- Ru2CoNi2Al5 (space group P4/mmm): PBEsol+DMFT γ 16.15 mJ/(mol K²)
- VSiP (space group P4/nmm): PBEsol+DMFT γ 1.893 mJ/(mol K²)
- TaCo3 (space group Pmmn): PBEsol+DMFT γ 32.128 mJ/(mol K²)
- RhIn6 (space group P4/mmm), with the lattice vectors of NiIn6: PBEsol+DMFT γ 8.750 mJ/(mol K²)
- LaRhCo2 (space group R-3m): PBEsol+DMFT γ 51.28 mJ/(mol K²)
- BaNb5O8 (space group P4/m): PBEsol+DMFT γ 5.10 mJ/(mol K²)
- Hf2ZrVN4 (space group P3m1), with the lattice vectors of Hf2ZrTaN4: PBEsol+DMFT γ 15.728 mJ/(mol K²)
- NbIr8 (space group I4/mmm): PBEsol+DMFT γ 18.243 mJ/(mol K²)
- Y2Co2In (space group P4/mbm): PBEsol+DMFT γ 17.230 mJ/(mol K²)
- PdNi6 (space group C2/m): PBEsol+DMFT γ 179.76 mJ/(mol K²)
- FeCo7 (space group P-6m2): PBEsol+DMFT γ 117.36 mJ/(mol K²)
- Co2PtNi3 (space group P3m1), ε_biax = -2.4% in the (0001) plane: PBEsol+DMFT γ 99.96 mJ/(mol K²)
- IrCo3 (space group Imm2), ε_biax = +0.8% in the (001) plane: PBEsol+DMFT γ 46.08 mJ/(mol K²)
- Zr3Co2Sn3 (space group P-62m): PBEsol+DMFT γ 19.280 mJ/(mol K²)
- HfRu2In (space group P4/mmm): PBEsol+DMFT γ 5.616 mJ/(mol K²)
- CoPdNi3 (space group Imm2): PBEsol+DMFT γ 132.40 mJ/(mol K²)
- (110)-oriented CrAl4 surface (space group I4/m), 9.1 Å thick film: PBEsol+DMFT γ 20.130 mJ/(mol K²)
- (0001)-oriented cobalt surface (Co) (space group P6/mmm), 3.2 Å thick film: PBEsol+DMFT γ 49.97 mJ/(mol K²)
- CoNi2Ga (space group P4/mmm): PBEsol+DMFT γ 76.56 mJ/(mol K²)
- Ni2PtAl3 (space group P3m1): PBEsol+DMFT γ 8.040 mJ/(mol K²)
- ZrWCoSi2 (space group I-4m2): PBEsol+DMFT γ 21.505 mJ/(mol K²)
- Ta2MoN3 (space group Pmc2_1): PBEsol+DMFT γ 7.548 mJ/(mol K²)
- WTiSi2 (space group Imm2): PBEsol+DMFT γ 3.520 mJ/(mol K²)
- HfNbCPb (space group P-3m1): PBEsol+DMFT γ 3.788 mJ/(mol K²)